Computed values

formula; space group; method; result
BaAu₂P; I4̄m2, No. 119; r²SCAN+rVV10; "electrons per atom (filled shells, Ba 5p) 6.0; band centre from the Fermi level (filled shells, Ba 5p) -13.70 eV; electrons per atom (filled shells, Au 5d) 9.7; band centre from the Fermi level (filled shells, Au 5d) -4.90 eV; electrons per atom (filled shells, P 3p) 4.2; band centre from the Fermi level (filled shells, P 3p) -4.13 eV"
AgCu2TeSe4; I-42m; r²SCAN+rVV10; "electrons per atom (filled shells, Ag 4d) 9.8; band centre from the Fermi level (filled shells, Ag 4d) -3.88 eV; electrons per atom (filled shells, Cu 3d) 9.7; band centre from the Fermi level (filled shells, Cu 3d) -2.53 eV; electrons per atom (filled shells, Te 5s) 1.9; band centre from the Fermi level (filled shells, Te 5s) -12.22 eV"
SrAlGeH; P3m1, No. 156; r²SCAN; "electrons per atom (filled shells, Al 3p) 2.1; band centre from the valence band top (filled shells, Al 3p) -3.75 eV; electrons per atom (filled shells, Ge 4s) 1.3; band centre from the valence band top (filled shells, Ge 4s) -8.29 eV; electrons per atom (filled shells, Ge 4p) 3.7; band centre from the valence band top (filled shells, Ge 4p) -1.78 eV"
Rb₃PaU₂O₉; P3̄m1, No. 164; r²SCAN; "electrons per atom (filled shells, Rb 4p) 5.9; band centre from the valence band top (filled shells, Rb 4p) -10.53 eV; electrons per atom (filled shells, Pa 6d) 1.7; band centre from the valence band top (filled shells, Pa 6d) -4.37 eV; electrons per atom (filled shells, Pa 5f) 1.5; band centre from the valence band top (filled shells, Pa 5f) -3.25 eV"